{"formula": "Co3Sb4O6F6", "sg": "R3", "xc": "r2SCAN+U", "isochoric specific heat at 298 K [J/(g K)]": 0.454}